Calculations on CuMnF5 (C2/c, no. 15) with r2SCAN yield a density of 4.01 g/cm³, an energy above competing phases of 32 meV/atom, a cohesive energy of 4.02 eV/atom and a states at Fermi level of 0.15 per eV per atom.

Calculations on PdAl2 (Fm-3m, no. 225) with PBE yield a volume of 17.5 Å³/atom.